| crystal | space group | theory | result |
|---|---|---|---|
| LiPu2Cl8 | C2/m | r2SCAN+rVV10 | DOS(EF) (with SOC) 0.60 per eV per atom |
| Gd2ThMg | P4/mmm | r2SCAN | DOS(EF) (with SOC) 0.72 per eV per atom |
| HfMnRhIr | F-43m | r2SCAN | DOS(EF) (with SOC) 0.25 per eV per atom; cohesive energy Ec including the spin-orbit interaction 6.05 eV atom⁻¹ |
| TiPdPt14 | P4/mmm | r2SCAN | DOS(EF) (with SOC) 1.13 per eV per atom |
| Sn | I4/m | r2SCAN | DOS(EF) (with SOC) 0.47 per eV per atom |
| PdZrTe2 | P21/c | r2SCAN+rVV10 | DOS(EF) (with SOC) 0.13 per eV per atom |
| La2NiAuN | P4/mmm | r2SCAN | DOS(EF) (with SOC) 0.75 per eV per atom |
| Sn6As2TeS3 | C2/m | r2SCAN+rVV10 | DOS(EF) (with SOC) 0.37 per eV per atom |